* xenotime yttrium(III) phosphate: DFT-PBE cell volume 294.6 Å³, number of formula units Z 4
* β-silver orthomolybdate: rev-vdW-DF2 volume of the conventional unit cell (Z = 8) 810.3 Å³, volume per atom 14.47 Å³
* Cr2PtPdNi2 in No. 123: PET-OMat-S (machine-learned potential) (remark: not the ground state) conventional cell volume 75.70 Å³, number of formula units Z 1
* CdHgZn2SeS3 in Pm: Stillinger-Weber (force field) cell volume V 183.7 Å³, number of formula units Z 1
* CeMg2Si2 in No. 123: DFT (r2SCAN) volume of the unit cell 104.7 Å³, number of formula units Z 1
* Mg2SbN3 in No. 15: hybrid DFT (HSE06) conventional cell volume 301.9 Å³, number of formula units Z 4
* NiPtO4 in No. 164: rVV10 cell volume V 199.5 Å³, number of formula units Z 3
* Na2BiSbS4 in No. 11: DFT (r2SCAN) cell volume V 379.8 Å³, number of formula units Z 2
* SiPb in P63/mmc: DFT-PBEsol conventional cell volume (4 atoms) 101.8 Å³
* SmMgAu4Al5 in No. 119: DFT-PBEsol cell volume (22 atoms) 422.4 Å³, volume per atom 19.20 Å³
* B1 cadmium(II) telluride: MACE-MPA-0 (machine-learned potential) unit cell volume (8 atoms) 231.9 Å³
* cubic perovskite lead hafnium oxide: DFT-PBEsol unit-cell volume (5 atoms) 69.38 Å³
* VWMoMn in No. 131: DFT (r2SCAN) unit cell volume 110.9 Å³, number of formula units Z 2
* D019 Fe3Sn in P63/mmc: DFT-PBEsol volume of the unit cell (Z = 2) 105.5 Å³
* wurtzite zinc monosulfide: hybrid DFT (HSE06) cell volume 79.92 Å³, number of formula units Z 2
* vacancy-ordered double perovskite caesium hexachlorogermanate: MACE-MPA-0+D3(BJ) (machine-learned potential) volume of the unit cell 1094 Å³, number of atoms in the cell 36, volume per atom 30.38 Å³
* HfZr2Co6Sn3 in No. 71: DFT (r2SCAN) cell volume V (Z = 2) 365.8 Å³
* rubidium auride in No. 225: DFT (r2SCAN) unit cell volume 336.8 Å³, number of formula units Z 4
* MgZr3N4 in I4/mmm: OFR2 cell volume 184.8 Å³, number of formula units Z 2, volume per atom 11.55 Å³
* L12 TiIr3: DFT (r2SCAN) conventional cell volume 57.12 Å³, number of atoms in the cell 4
* ThPtGaGe2 in I4mm: r2SCAN+rVV10 cell volume (Z = 2) 194.3 Å³
* Li3SiS in R-3m: r2SCANh conventional cell volume (hexagonal axes) 479.4 Å³, number of atoms in the cell 30
* Co2MnFe3O8 in No. 166: PBE+U volume of the conventional unit cell (hexagonal axes) 464.1 Å³, number of formula units Z 3, volume per atom 11.05 Å³
* AgAl2F7 in Imma: DFT (r2SCAN) conventional cell volume 488.0 Å³, number of formula units Z 4